DFT results

CaCrRh2 [P4/mmm, No. 123], pressure: 9 GPa by PBEsol+DMFT -> largest lasting moment of a d shell in the paramagnet 2.124 μB, largest instantaneous moment of a d shell 2.793 μB
CoFeSi [Pnma, No. 62] by PBEsol+DMFT -> largest lasting moment of a d shell in the paramagnet 0.779 μB, largest instantaneous moment of a d shell 1.852 μB, mass enhancement of the quasiparticles 1.794
CoRh3Sn8 [P422, No. 89] by PBEsol+DMFT -> largest lasting moment of a d shell in the paramagnet 0.254 μB, largest instantaneous moment of a d shell 1.414 μB, mass enhancement of the quasiparticles 1.194
FeNiS2 [P-4m2, No. 115] by PBEsol+DMFT -> largest lasting moment of a d shell in the paramagnet 1.438 μB, largest instantaneous moment of a d shell 2.280 μB, mass enhancement of the quasiparticles 2.365
GeMnTa(10-10) surface [P-62m, No. 189], d_slab = 11.1 Å by PBEsol+DMFT -> largest lasting moment of a d shell in the paramagnet 2.758 μB, largest instantaneous moment of a d shell 3.119 μB
Heusler Co2GaHf, uniaxial strain ∥ [111]: -3% by PBEsol+DMFT -> largest lasting moment of a d shell in the paramagnet 0.384 μB, largest instantaneous moment of a d shell 1.427 μB, mass enhancement of the quasiparticles 1.747
Fe2Pd5 [C2/c, No. 15], uniaxial strain ∥ [010]: -0.8% by PBEsol+DMFT -> largest lasting moment of a d shell in the paramagnet 2.935 μB, largest instantaneous moment of a d shell 3.051 μB
CMn2Zn(10-10) surface [P6_3/mmc, No. 194], d_slab = 7.3 Å by PBEsol+DMFT -> largest lasting moment of a d shell in the paramagnet 3.357 μB, largest instantaneous moment of a d shell 3.553 μB
Cs2F5Mo [P4/mmm, No. 123] by PBEsol+DMFT (remark: not the ground state) -> largest lasting moment of a d shell in the paramagnet 2.853 μB, largest instantaneous moment of a d shell 2.949 μB
CoMn [P3m1, No. 156], biaxially strained by -2.4% in the (10-10) plane by PBEsol+DMFT -> largest lasting moment of a d shell in the paramagnet 0.521 μB, largest instantaneous moment of a d shell 2.072 μB, mass enhancement of the quasiparticles 1.627
BiFeO6Tl2 [R3, No. 146] by PBEsol+DMFT (remark: not the ground state) -> largest lasting moment of a d shell in the paramagnet 4.712 μB, largest instantaneous moment of a d shell 4.740 μB
AlRh3Zn2 [Cmmm, No. 65] by PBEsol+DMFT -> largest lasting moment of a d shell in the paramagnet 0.051 μB, largest instantaneous moment of a d shell 1.091 μB, mass enhancement of the quasiparticles 1.120